{"formula": "trigonal Ti4Ga2CN", "sg": "P-3m1", "xc": "PBEsol+DMFT", "electronic heat capacity coefficient γ [mJ/(mol K²)]": 11.040}
{"formula": "orthorhombic LaPdIn", "sg": "Pnma", "xc": "r2SCAN", "energy above hull [meV/atom]": 12, "cohesive energy [eV/atom]": 4.35, "states at Fermi level [per eV per atom]": 0.50, "unenhanced Sommerfeld coefficient [mJ/(mol K²)]": 3.51, "density [g/cm³]": 8.26}
{"formula": "Mg2GaSbN4", "sg": "Pc", "xc": "a learned potential, harmonic, at constant volume, without any electrons' part, on a structure that the potential relaxed and DFT didn't", "harmonic heat capacity at 298 K by a learned potential [J/(mol K)]": 140.8}
{"formula": "monoclinic PtSnSb", "sg": "P2/m", "xc": "r2SCAN", "energy above hull [meV/atom]": 22, "cohesive energy [eV/atom]": 4.30, "states at Fermi level [per eV per atom]": 0.46, "unenhanced Sommerfeld coefficient [mJ/(mol K²)]": 3.24, "density [g/cm³]": 10.17, "formation energy with spin-orbit coupling [eV/atom]": -0.453}
{"formula": "tetragonal MoRh", "sg": "P4/mmm", "xc": "PET-OMAD-S (machine-learned potential)", "entropy at 298.15 K [J/(mol K)]": 64.00}
{"formula": "orthorhombic CaAg4Al", "sg": "Cmmm", "xc": "r2SCAN", "energy above hull [meV/atom]": 0.0, "cohesive energy [eV/atom]": 3.08, "states at Fermi level [per eV per atom]": 0.42, "unenhanced Sommerfeld coefficient [mJ/(mol K²)]": 5.88, "density [g/cm³]": 6.88}
{"formula": "orthorhombic Sr2Bi2O5", "sg": "Pnma", "measured": "Sr2Bi2O5 (phase not stated): standard entropy 261.2 J/(mol K) (298.15 K, low-temperature heat capacity)", "xc": "r2SCAN", "vibrational entropy (50 K) [J/(mol K)]": 32.4, "vibrational entropy (100 K) [J/(mol K)]": 90.0, "vibrational entropy (200 K) [J/(mol K)]": 187.2, "vibrational entropy (298 K) [J/(mol K)]": 259.2, "vibrational entropy (600 K) [J/(mol K)]": 402.3, "vibrational entropy (1000 K) [J/(mol K)]": 513.9}
{"formula": "CdP2O6", "sg": "C2/c", "xc": "r2SCAN", "isochoric heat capacity (50 K) [J/(mol K)]": 31.5, "isochoric heat capacity (100 K) [J/(mol K)]": 66.6, "isochoric heat capacity (200 K) [J/(mol K)]": 114.3, "isochoric heat capacity (298 K) [J/(mol K)]": 144.9, "isochoric heat capacity (600 K) [J/(mol K)]": 191.7, "isochoric heat capacity (1000 K) [J/(mol K)]": 210.6}